With r2SCAN shifted to the HSE06 gap with spin–orbit coupling, we obtain for NaH₂I (Pmmn, #59) a direct-transition absorption onset at α = 1 × 10⁴ cm⁻¹ of 4.85 eV, a calculated excess of the optical onset over the energy gap of 0.04 eV, a direct-transition absorption onset at α = 10 × 10⁴ cm⁻¹ of 5.78 eV, a 589 nm absorption coefficient due to k-conserving transitions of 0.00 per μm and an ideal PCE at 0.5 μm absorber thickness (direct transitions only) of 0.0 %.
Calculations on Na₂ZnCl₂F₂ (C2/m, #12) with r2SCAN shifted to the HSE06 gap yield a direct-transition absorption onset at α = 1 × 10⁴ cm⁻¹ of 6.54 eV, a calculated excess of the optical onset over the energy gap of 0.60 eV, a direct-transition absorption onset at α = 10 × 10⁴ cm⁻¹ of 6.93 eV, a 589 nm absorption coefficient due to k-conserving transitions of 0.00 per μm and an ideal PCE at 0.5 μm absorber thickness (direct transitions only) of 0.0 %.
With r2SCAN shifted to the HSE06 gap, we obtain for Pr2NCl3 (Ibam) (remark: 4f levels left out) a direct-transition absorption onset at α = 1 × 10⁴ cm⁻¹ of 4.52 eV, a calculated excess of the optical onset over the energy gap of 0.10 eV, a direct-transition absorption onset at α = 10 × 10⁴ cm⁻¹ of 4.78 eV, a 589 nm absorption coefficient due to k-conserving transitions of 0.00 per μm and an ideal PCE at 0.5 μm absorber thickness (direct transitions only) of 0.0 %.
Calculations on EuYSi₂O₇ (C2, #5) with r2SCAN shifted to the HSE06 gap yield a direct-transition absorption onset at α = 1 × 10⁴ cm⁻¹ of 3.46 eV, a calculated excess of the optical onset over the energy gap of 0.00 eV, a direct-transition absorption onset at α = 10 × 10⁴ cm⁻¹ of 3.48 eV, a 589 nm absorption coefficient due to k-conserving transitions of 0.00 per μm and an ideal PCE at 0.5 μm absorber thickness (direct transitions only) of 1.4 %.
With r2SCAN+rVV10 shifted to the HSE06 gap, we obtain for KNpH₂F₈ (P-1, #2) a direct-transition absorption onset at α = 1 × 10⁴ cm⁻¹ of 6.20 eV, a calculated excess of the optical onset over the energy gap of 2.54 eV, a direct-transition absorption onset at α = 10 × 10⁴ cm⁻¹ of 6.41 eV, a 589 nm absorption coefficient due to k-conserving transitions of 0.00 per μm and an ideal PCE at 0.5 μm absorber thickness (direct transitions only) of 0.1 %.
Calculations on MgCd2I6 (C2/m) with r2SCAN+rVV10 shifted to the HSE06 gap yield a direct-transition absorption onset at α = 1 × 10⁴ cm⁻¹ of 3.69 eV, a calculated excess of the optical onset over the energy gap of 0.55 eV, a direct-transition absorption onset at α = 10 × 10⁴ cm⁻¹ of 4.37 eV, a 589 nm absorption coefficient due to k-conserving transitions of 0.00 per μm and an ideal PCE at 0.5 μm absorber thickness (direct transitions only) of 0.6 %.
Calculations on C₁₈H₂₈FeN₁₄O₂Se₂ (P-1, #2) with r2SCAN+rVV10 shifted to the HSE06 gap yield a direct-transition absorption onset at α = 1 × 10⁴ cm⁻¹ of 4.08 eV, a calculated excess of the optical onset over the energy gap of 0.07 eV, a direct-transition absorption onset at α = 10 × 10⁴ cm⁻¹ of 4.92 eV, a 589 nm absorption coefficient due to k-conserving transitions of 0.00 per μm and an ideal PCE at 0.5 μm absorber thickness (direct transitions only) of 0.0 %.
Calculations on C₁₀H₁₄B₂CdCl₄N₂O₄ (P-1, #2) with r2SCAN+rVV10 shifted to the HSE06 gap yield a direct-transition absorption onset at α = 1 × 10⁴ cm⁻¹ of 3.94 eV, a calculated excess of the optical onset over the energy gap of 0.36 eV, a direct-transition absorption onset at α = 10 × 10⁴ cm⁻¹ of 4.21 eV, a 589 nm absorption coefficient due to k-conserving transitions of 0.00 per μm and an ideal PCE at 0.5 μm absorber thickness (direct transitions only) of 0.2 %.